Calculated properties

## Zn₂Ge₂PAs₃ (C2, no. 5)
PBEsol results
cell volume: 346.3 Å³
number of formula units Z: 2
volume per atom: 21.65 Å³

## SrPb₄Se₂S₃ (Immm, no. 71)
r²SCAN+rVV10+SOC results
cell volume V (20 atoms): 549.9 Å³

## Cs₃TaO₄ (I-42m, no. 121)
r2SCAN results
unit-cell volume (16 atoms): 441.5 Å³

## AcAgO2 (P63/mmc)
r2SCAN results
volume of the unit cell: 169.8 Å³
number of formula units Z: 2

## MgZn2In2O6 (R3m)
PBEsol results
unit cell volume (hexagonal axes, 33 atoms): 418.7 Å³

## Ti₂W₂CN (Imm2, no. 44)
r²SCAN+SOC results
unit cell volume: 147.3 Å³
number of atoms in the cell: 12
volume per atom: 12.27 Å³

## Sn₇Ge₆Pb₃ (Pm, no. 6)
HISS results
unit-cell volume: 490.4 Å³
number of formula units Z: 1
volume per atom: 30.65 Å³

## NbWMo (Fmm2)
r2SCAN results
unit-cell volume (Z = 4): 196.9 Å³
volume per atom: 16.41 Å³

## SrMgGaAl₂ (Imm2, no. 44)
LDA results
unit cell volume: 216.4 Å³
number of atoms in the cell: 10
volume per atom: 21.64 Å³

## Sr₂CN₂F₂ (P-3m1, no. 164)
PBEsol results
unit cell volume: 116.1 Å³
number of atoms in the cell: 7

## In₂Si (I4/mcm, no. 140)
r²SCAN+D3(BJ)-ATM results
unit cell volume: 269.3 Å³
number of atoms in the cell: 12

## CdTe (Pm-3n, no. 223)
r²SCAN+rVV10 results
cell volume (12 atoms): 520.0 Å³

## InGaAlBP₄ (Cm, no. 8)
PET-MAD-S 1.6+D3(BJ) (machine-learned potential) results
unit cell volume: 302.9 Å³
number of formula units Z: 2

## LaYPd₂ (Pm, no. 6)
HISS results
unit cell volume (4 atoms): 97.09 Å³

## β-NaN₃
PBEsol results
volume of the unit cell (hexagonal axes): 176.0 Å³
number of formula units Z: 3

## tetragonal BiCoO3 (P4mm)
r²SCAN+U+rVV10 results
unit-cell volume (Z = 1): 64.70 Å³

## GaAlP2 (I-42d)
PET-OMat-S (machine-learned potential) results
volume of the unit cell: 334.1 Å³
number of atoms in the cell: 16

## LuAu₄In (Cmmm, no. 65)
SOGGA11 results
cell volume: 234.6 Å³
number of atoms in the cell: 12
volume per atom: 19.55 Å³

## RaB₆ (Pm-3m, no. 221)
r²SCAN+rVV10 results
conventional cell volume (Z = 1): 80.22 Å³

## Na₃AgI₃Br (Pm-3m, no. 221)
vdW-DF-cx results
unit cell volume: 243.9 Å³
number of formula units Z: 1

## zircon LuVO₄
HSE06+D3 results
conventional cell volume (Z = 4): 301.0 Å³
volume per atom: 12.54 Å³

## Mg₂Pt₂B (P4/mbm, no. 127)
PBEsol results
unit cell volume (Z = 2): 148.3 Å³

## rock-salt NbC (Fm-3m, no. 225)
PBEsol results
volume of the conventional unit cell: 88.01 Å³
number of formula units Z: 4

## Rb2CuNbOTe3 (P21/c)
r2SCAN results
volume of the conventional unit cell: 1080 Å³
number of atoms in the cell: 32